DFT results

## B2 PdCu [Pm-3m, #221]
LAK results
unit cell volume (Z = 1): 28.54 Å³